Calculated properties

When cubic HfCa6S8 (Fm-3m) is calculated with HSE, the heat of formation is -2.23 eV/atom.
When LaNi2GeSb (P4/nmm) is calculated with r2SCAN+rVV10, the heat of formation is -0.78 eV/atom.
When trigonal SnGe8Si3 (P3m1) is calculated with SCAN (remark: doubtful: it includes the strain energy of another functional's geometry), the heat of formation is 0.08 eV/atom.
When hexagonal NbS2 (P-6m2) is calculated with r2SCAN+rVV10, the heat of formation is -1.22 eV/atom. Experiment gives NbS2 (phase not stated) a formation enthalpy of -356 kJ/mol (298.15 K).
We ran r²SCAN on orthorhombic V3Ta2 (Fmmm) and found that its heat of formation is 0.05 eV/atom.
We ran RPA@r2SCAN on Li2BiIO6 (Fm-3m) and found that its heat of formation is -0.94 eV/atom.
When monoclinic LiNa3Cl2I2 (C2) is calculated with LDA (remark: doubtful: it includes the strain energy of another functional's geometry), the heat of formation is -1.66 eV/atom.
We ran r²SCAN on tetragonal Zr21S8 (I4/m) and found that its heat of formation is -1.02 eV/atom.
When monoclinic NH4CuPO4·H2O (P21/c) is calculated with r2SCAN+U+rVV10, the heat of formation is -1.26 eV/atom.
We ran MACE-MPA-0 (machine-learned potential) on cubic Ti3As (Pm-3n) and found that its heat of formation is -0.53 eV/atom.
When monoclinic WCaF5 (C2/c) is calculated with r2SCAN+U, the heat of formation is -3.22 eV/atom.
When Ag4Sn (C2/m) is calculated with MACE-MPA-0 (machine-learned potential) (remark: doubtful), the heat of formation is -0.02 eV/atom.